DFT-PBEsol gives the (10-10) surface of TaIrB2 in P-6m2 a γ_surf of 2.09 J/m2.
PBEsol+SOC predicts that YRu2GeAs in I4mm has a density of states within about 0.4 eV of the Fermi energy of 0.424 states/eV per atom.